Calculated properties

Fe<sub>8</sub>Mo<sub>3</sub>Nb [P3m1], Ni<sub>Fe</sub> (site 4 of 4), 1 in 24 by HISS => density of states within about 0.4 eV of the Fermi level 0.370 states/eV per atom, spin polarisation near the Fermi level 17.86 %, net spin moment of the cell 66.89 μB, largest spin moment on one atom 3.090 μB
K2Ge(IO3)6 [R-3] by r²SCAN => mean Bader charge (K) 0.90 e, mean Bader charge (Ge) 2.59 e, mean Bader charge (I) 2.71 e, mean Bader charge (O) -1.15 e
La5Sn3 [I4/mcm], (110) surface, ending in half a plane of La over La2Sn2 by r²SCAN => work function 2.96 eV
K2ZnGe2O6 [C222_1] by r²SCAN => distance to the next valence band 0.05 eV
NbAs<sub>2</sub>(001)/Te(10-10) by r2SCAN+rVV10 => shortest distance across 2.72 Å, interface dipole -0.41 eV
Mg6Se5S [C2/m] by derived from AMSET without the carriers' screening of phonons (r2SCAN's bands fitted to HSE06's, with spin-orbit coupling), and from the phonons' Boltzmann equation (r2SCAN) => peak figure of merit with holes at 900 K for the lattice scaled from 300 K 0.379
In<sub>3</sub>Ni<sub>12</sub>V [P4/mmm] by r²SCAN => field gradient Vzz (V) 0.71 ×10²¹ V/m², field gradient's asymmetry (V) 0.00, quadrupole coupling size (V) 0.890 MHz, highest NQR line (V) 0.191 MHz
Ba4Ga2O7 [P21/c] by r²SCAN => rms displacement at 298 K (Ba, a) 0.120 Å, rms displacement at 298 K (Ba, b) 0.104 Å, rms displacement at 298 K (Ba, c) 0.118 Å, rms displacement at 298 K (Ga, a) 0.082 Å, rms displacement at 298 K (Ga, b) 0.078 Å, rms displacement at 298 K (Ga, c) 0.088 Å